Computed values

With r²SCAN, we obtain for orthorhombic alumina (Al2O3) [Pbcn] (at 600 K) a median free path of the heat carriers of 10 nm, a median heat-carrier speed of 5.7 km s⁻¹ and a median relaxation time τ of the heat carriers of 1.6 ps. Calculations on Na4ScSbO6 [C2] (at 600 K) with r²SCAN yield a median free path of the heat carriers of 13 nm, a median heat-carrier speed of 3.9 km s⁻¹ and a median relaxation time τ of the heat carriers of 3.1 ps. With r²SCAN, we obtain for orthorhombic O4Se3Sm4 [Amm2] (at 600 K) a median free path of the heat carriers of 8.5 nm, a median heat-carrier speed of 2.3 km s⁻¹ and a median relaxation time τ of the heat carriers of 4.2 ps. Calculations on pyrophanite (manganese titanate) (at 300 K) with r2SCAN+U yield a median free path of the heat carriers of 48 nm, a median heat-carrier speed of 3.9 km s⁻¹ and a median relaxation time τ of the heat carriers of 9.7 ps. With r2SCAN+rVV10, we obtain for beta-K2Te2 [P63/mmc] (at 300 K) a median free path of the heat carriers of 7.7 nm, a median heat-carrier speed of 1.3 km s⁻¹ and a median relaxation time τ of the heat carriers of 5.4 ps. Calculations on Ba4SeS3 [P2/m] (at 600 K) with r2SCAN+rVV10 yield a median free path of the heat carriers of 16 nm, a median heat-carrier speed of 2.1 km s⁻¹ and a median relaxation time τ of the heat carriers of 6.8 ps. Calculations on trigonal AlO3Si [P-31m] (at 600 K) with r²SCAN yield a median free path of the heat carriers of 42 nm, a median heat-carrier speed of 5.8 km s⁻¹ and a median relaxation time τ of the heat carriers of 6.7 ps. Calculations on hexagonal As4Ca3P2Sr3 [P-62m] (at 600 K) with r2SCAN+rVV10 yield a median free path of the heat carriers of 18 nm, a median heat-carrier speed of 2.7 km s⁻¹ and a median relaxation time τ of the heat carriers of 6.3 ps. With r²SCAN, we obtain for orthorhombic calcium tellurate (CaTeO4) [Pbcn] (at 300 K) a median free path of the heat carriers of 56 nm, a median heat-carrier speed of 2.6 km s⁻¹ and a median relaxation time τ of the heat carriers of 18 ps. Calculations on Ti2GeSi [P21/m] (at 300 K) with r²SCAN yield a median free path of the heat carriers of 40 nm, a median heat-carrier speed of 3.4 km s⁻¹ and a median relaxation time τ of the heat carriers of 11 ps. Calculations on hexagonal ordered W0.25Mo0.75Se2 [P-6m2] (at 300 K) with r2SCAN+rVV10 yield a median free path of the heat carriers of 130 nm, a median heat-carrier speed of 2.8 km s⁻¹ and a median relaxation time τ of the heat carriers of 38 ps. With r2SCAN+rVV10, we obtain for trigonal bismuth telluroiodide (BiTeI) [P3m1] (at 300 K) a median free path of the heat carriers of 22 nm, a median heat-carrier speed of 1.2 km s⁻¹ and a median relaxation time τ of the heat carriers of 16 ps. With r²SCAN, we obtain for monoclinic CrGaS3 [C2/c] (at 300 K) a median free path of the heat carriers of 220 nm, a median heat-carrier speed of 3.4 km s⁻¹ and a median relaxation time τ of the heat carriers of 47 ps. Calculations on tetragonal CoCrS2 [P-4m2] (at 300 K) with r2SCAN+rVV10 yield a median free path of the heat carriers of 120 nm, a median heat-carrier speed of 3.4 km s⁻¹ and a median relaxation time τ of the heat carriers of 39 ps. Calculations on tetragonal CoGaNiO4 [P4_122] (at 300 K) with r2SCAN+U yield a median free path of the heat carriers of 290 nm, a median heat-carrier speed of 4.0 km s⁻¹ and a median relaxation time τ of the heat carriers of 53 ps. Calculations on rhombohedral F6PbZn [R-3] (at 300 K) with r²SCAN yield a median free path of the heat carriers of 16 nm, a median heat-carrier speed of 2.5 km s⁻¹ and a median relaxation time τ of the heat carriers of 7.0 ps.